DFT results

Formula  Symmetry  Method  Remark  Result  measured
K1 Pt5  P6/mmm, No. 191  DFT-r2SCAN  -  formation energy relative to the convex hull 32 meV/atom; cohesion energy 5.00 eV/atom; electronic DOS g(E_F) 0.79 per eV per atom; band-structure Sommerfeld coefficient γ_band 11.22 mJ/(mol K²); ρ_calc 15.09 g/cm3; E_form (SOC) -0.105 eV/atom  -
Al1 Ga1 P1 Sb1  P-4m2, No. 115  DFT-r2SCAN  -  frequency of the lowest Γ-point optical mode (negative values denote imaginary frequencies) 58.29 1/cm; linear CTE α_avg (300 K) 5.253 ppm/°C; heat-capacity-weighted average of the mode Grüneisen parameters at room temperature 0.717; C_p(300 K) 89.72 J/(mol K); standard entropy at 298.15 K 116.48 J/(mol K)  -
rhodonite (MnSiO3)  P-1  r2SCAN+U  -  S_vib(50 K) 5.0 J/(mol K); S_vib(100 K) 21.0 J/(mol K); S_vib(200 K) 56.0 J/(mol K); S_vib(298 K) 86.5 J/(mol K); S_vib(600 K) 155.5 J/(mol K); S_vib(1000 K) 214.0 J/(mol K)  standard entropy = 102.5 J/(mol K) (rhodonite, 298.15 K)
Ga3 Ir1 Mg3  C2/m, No. 12  DFT-r2SCAN  -  formation energy relative to the convex hull 66 meV/atom; cohesion energy 3.28 eV/atom; electronic DOS g(E_F) 0.34 per eV per atom; band-structure Sommerfeld coefficient γ_band 5.60 mJ/(mol K²); ρ_calc 6.07 g/cm3; E_form (SOC) -0.305 eV/atom  -
Rh3 Sc1  I4/mmm, No. 139  DFT-r2SCAN  -  formation energy relative to the convex hull 31 meV/atom; cohesion energy 5.70 eV/atom; electronic DOS g(E_F) 0.71 per eV per atom; band-structure Sommerfeld coefficient γ_band 6.72 mJ/(mol K²); ρ_calc 9.90 g/cm3  -
Cu2 P1  Fm-3m, No. 225  DFT-r2SCAN  -  frequency of the lowest Γ-point optical mode (negative values denote imaginary frequencies) 146.7 1/cm; linear CTE α_avg (300 K) 15.86 ppm/°C; heat-capacity-weighted average of the mode Grüneisen parameters at room temperature 2.138; C_p(300 K) 72.36 J/(mol K); standard entropy at 298.15 K 97.41 J/(mol K)  -
Au5 Pd6 Pt1  Immm, No. 71  DFT-r2SCAN  -  formation energy relative to the convex hull 30 meV/atom; cohesion energy 4.02 eV/atom; electronic DOS g(E_F) 0.91 per eV per atom; band-structure Sommerfeld coefficient γ_band 25.7 mJ/(mol K²); ρ_calc 15.75 g/cm3; E_form (SOC) -0.081 eV/atom  -
C2H7GdO8S  P-1  r2SCAN+rVV10  -  constant-volume heat capacity at 50 K 40 J/(mol K); constant-volume heat capacity at 100 K 106 J/(mol K); constant-volume heat capacity at 200 K 186 J/(mol K); constant-volume heat capacity at 298 K 238 J/(mol K); constant-volume heat capacity at 600 K 332 J/(mol K); constant-volume heat capacity at 1000 K 390 J/(mol K)  -
B4 Cr1 Mn1  Immm, No. 71  DFT-r2SCAN  -  formation energy relative to the convex hull 9 meV/atom; cohesion energy 5.60 eV/atom; electronic DOS g(E_F) 0.27 per eV per atom; band-structure Sommerfeld coefficient γ_band 3.84 mJ/(mol K²); ρ_calc 5.27 g/cm3  -
Lu5 Sn3  P63/mcm, No. 193  DFT-r2SCAN  -  formation energy relative to the convex hull 0.0 meV/atom; cohesion energy 4.67 eV/atom; electronic DOS g(E_F) 0.50 per eV per atom; band-structure Sommerfeld coefficient γ_band 9.52 mJ/(mol K²); ρ_calc 9.77 g/cm3; E_form (SOC) -0.743 eV/atom  -
glassy La0.88Si0.12O1.56  -  r2SCAN+rVV10  a learned potential made the glass  S_vib at room temperature 3.04 k_B per atom; zero-point energy 54.9 meV/atom  -
B4 C1 N2  Imma, No. 74  a learned potential, harmonic, at constant volume, without any electrons' part, on a structure that the potential relaxed and DFT didn't  -  harmonic phonon heat capacity at 298 K calculated with a machine-learned potential 66.5 J/(mol K)  -
N2 Nb1 Y1  P63/mmc, No. 194  DFT-r2SCAN  -  constant-volume heat capacity at 50 K 6.4 J/(mol K); constant-volume heat capacity at 100 K 26.0 J/(mol K); constant-volume heat capacity at 200 K 57.6 J/(mol K); constant-volume heat capacity at 298 K 75.2 J/(mol K); constant-volume heat capacity at 600 K 92.4 J/(mol K); constant-volume heat capacity at 1000 K 96.8 J/(mol K)  -
F6 Mg1 Ni1 Sr1  P-31c, No. 163  r2SCAN+U  -  constant-volume heat capacity at 50 K 35.1 J/(mol K); constant-volume heat capacity at 100 K 90.0 J/(mol K); constant-volume heat capacity at 200 K 161.1 J/(mol K); constant-volume heat capacity at 298 K 190.8 J/(mol K); constant-volume heat capacity at 600 K 215.1 J/(mol K); constant-volume heat capacity at 1000 K 221.4 J/(mol K)  -
Ga1 Mn4 Ti3  P4/mmm, No. 123  DFT-r2SCAN  -  cohesion energy 3.91 eV/atom; electronic DOS g(E_F) 0.90 per eV per atom; band-structure Sommerfeld coefficient γ_band 16.96 mJ/(mol K²); ρ_calc 6.18 g/cm3  -
Co1 Mg1 O6 Ru1  P-31c, No. 163  r2SCAN+U  -  formation energy relative to the convex hull 122 meV/atom; electronic DOS g(E_F) 0.27 per eV per atom; band-structure Sommerfeld coefficient γ_band 5.67 mJ/(mol K²); ρ_calc 5.10 g/cm3  -